Simulation summary

Calculations on Li2Ge [Cmcm] with OFR2 yield a ΔEf of -0.31 eV per atom.
With DFT-r2SCAN, we obtain for orthorhombic BeSiN2 [Pna21] a ΔEf of -1.40 eV per atom.
With DFT-r2SCAN, we obtain for MgTeO4 [P21/c] a ΔEf of -1.77 eV per atom.
With r²SCAN+rVV10, we obtain for C24H34O14 [P-1] a ΔEf of -0.53 eV per atom.